Computed values

1. HfTe2 in P-3m1, sheet, 2 layers: SCAN density of states N(E) averaged over approximately EF ± 0.2 eV 0.235 states/eV per atom
2. mercuric selenide in #15: optB86b-vdW magnetic moment per atom 0.00 μ_B/atom